Simulation summary

Formula & Symmetry & Functional & Result \\
\hline
SnSSe & P3m1, No. 156 & PBE+D3(BJ) & unit-cell volume (Z = 2) 143.8 Å³ \\
ordered Sn$_{0.75}$Ge$_{0.25}$S$_{0.125}$Se$_{0.625}$Te$_{0.25}$ & Pm, No. 6 & rev-vdW-DF2 & cell volume (16 atoms) 437.6 Å³; volume per atom 27.35 Å³ \\
CdTe & Cm, No. 8 & bond-order (force field) & unit cell volume 409.1 Å³; number of atoms in the cell 12 \\
AlBN$_2$ & R3m, No. 160 & PET-OMAD-S (machine-learned potential) & unit cell volume (hexagonal axes) 98.45 Å³; number of formula units Z 3 \\
Mg3BN3 & P63/mmc & r²SCANh & unit cell volume (14 atoms) 172.2 Å³ \\
Pt$_4$Au$_3$ & R3, No. 146 & PET-OMAD-S (machine-learned potential) & cell volume V (hexagonal axes) 331.8 Å³; number of formula units Z 3 \\
Lu$_2$CoZn$_4$Pb$_4$ & Pmm2, No. 25 & SevenNet-l3i5 (machine-learned potential) & cell volume V 241.8 Å³; number of formula units Z 1 \\
CoTe$_2$O$_5$ & Pnma, No. 62 & r²SCAN+U & cell volume V 943.4 Å³; number of formula units Z 8 \\